HSE predicts that TaPtSi (space group Pnma) has a cell volume (Z = 4) of 180.1 Å³.
MACE-MPA-0 (machine-learned potential) gives Y₂GaAl₃N₆ (space group Cm) a cell volume of 314.5 Å³ and a number of formula units Z of 2.
PET-MAD-S 1.6 (machine-learned potential) gives Hf₃N₂ (space group R3m) a cell volume (hexagonal axes, 15 atoms) of 207.2 Å³.
r2SCAN+rVV10 predicts that orthorhombic NiTa₂Se₅ has a cell volume of 708.2 Å³, a number of atoms in the cell of 32 and a volume per atom of 22.13 Å³.
PET-OMAD-S (machine-learned potential) gives Mo₄SiC₂P (space group P6̄m2) a cell volume of 99.55 Å³, a number of atoms in the cell of 8 and a volume per atom of 12.44 Å³.
r2SCAN+rVV10 predicts that YC₇I₂ (space group C2/m) has a cell volume of 688.0 Å³ and a number of atoms in the cell of 40.
r²SCAN gives MgGaSnS₄ (space group Imma) a cell volume of 592.8 Å³ and a number of formula units Z of 4.
MACE-MPA-0 (machine-learned potential) gives Pb₆S₅Se (space group P3̄m1) a cell volume of 332.9 Å³, a number of atoms in the cell of 12 and a volume per atom of 27.74 Å³.